rhombohedral CdIn₄Sb₄Se (#160) | r2SCAN+rVV10 | unit-cell volume (hexagonal axes, 30 atoms): 1006 Å³
Zn3SiS2F6 (P-3m1) | rev-vdW-DF2 | cell volume (Z = 1): 193.3 Å³
LaSnPb2 (P4/mmm) | MACE-MPA-0 (machine-learned potential) | unit cell volume (4 atoms): 118.4 Å³
hexagonal VMoN₂ (#187) | GGA-PBE | conventional cell volume (Z = 2): 75.20 Å³
monoclinic Sc₃Mg₆Ag (#11) | r2SCAN meta-GGA | unit-cell volume: 441.2 Å³ | number of atoms in the cell: 20
orthorhombic Ta₂Ni₄Ir₃Se (#71) | r2SCAN+rVV10 | unit-cell volume: 577.2 Å³ | number of formula units Z: 4
RbOs₂O₆ beta-pyrochlore | GGA-PBE | volume of the unit cell: 1063 Å³ | number of formula units Z: 8
tetragonal Bi₂Pd | GGA-PBEsol | unit cell volume (6 atoms): 144.6 Å³
monoclinic Sc₁₅Ta₁₆O₆₀(AsO₄) (#5) | r2SCAN meta-GGA | volume of the unit cell: 2241 Å³ | number of formula units Z: 2
tetragonal CoIr (#141) | r2SCAN meta-GGA | conventional cell volume (Z = 4): 101.0 Å³
orthorhombic Mg₂Pt₃Cu₂ (#65) | r2SCAN meta-GGA | volume of the conventional unit cell: 202.7 Å³ | number of formula units Z: 2
Y3In2Ga3O12 (Ia-3d) | r2SCAN meta-GGA | conventional cell volume: 1994 Å³ | number of atoms in the cell: 160 | volume per atom: 12.46 Å³
rhombohedral tetraarsenic trisulfide (#160) | r2SCAN+rVV10 | unit cell volume (hexagonal axes, 21 atoms): 543.7 Å³
trigonal Al₂AsSb (#156) | WC | cell volume: 316.7 Å³ | number of formula units Z: 3
orthorhombic Rb₂LaNb₂O₇ (#63) | r2SCAN meta-GGA | unit cell volume: 728.2 Å³ | number of formula units Z: 4 | volume per atom: 15.17 Å³
orthorhombic CaMg₂Se₃ (#71) | GGA-PBEsol | unit cell volume (Z = 2): 262.8 Å³ | volume per atom: 21.90 Å³
tetragonal TiRhCo₂ (#123) | GGA-PBEsol | unit cell volume (Z = 1): 47.64 Å³
hexagonal La₃TaSeS₆ (#173) | r2SCAN meta-GGA | unit cell volume (Z = 2): 569.1 Å³
rhombohedral BaRh₂Ga (#166) | r2SCAN meta-GGA | unit-cell volume (hexagonal axes): 285.2 Å³ | number of atoms in the cell: 12
trigonal Hg₂Zn₄S₃Se₃ (#156) | Stillinger-Weber (force field) | cell volume (12 atoms): 276.4 Å³
trigonal Sc₂GaAlN₄ (#156) | PET-OMAD-S (machine-learned potential) | volume of the conventional unit cell: 99.96 Å³ | number of formula units Z: 1
rhombohedral ruthenium aluminide (#166) | BEEF-vdW | unit cell volume (hexagonal axes): 81.71 Å³ | number of formula units Z: 3
TlSe-type InGaSe₂ (#140) | DFT-LDA | unit cell volume: 381.4 Å³ | number of formula units Z: 4
ZnSnTeO6 (P312) | r2SCAN meta-GGA | volume of the unit cell: 105.3 Å³ | number of formula units Z: 1 | volume per atom: 11.69 Å³